When CaYPd4Mg2 (P-6m2, hexagonal) is calculated with DFT (PBEsol), the N(E) within ~0.2 eV of EF is 0.413 states/eV per atom, the Hill-averaged shear modulus GH is 32.34 GPa, the Young's modulus E in the Hill approximation is 85.54 GPa, the c11 is 128.7 GPa, the c12 is 63.61 GPa and the c13 is 56.87 GPa.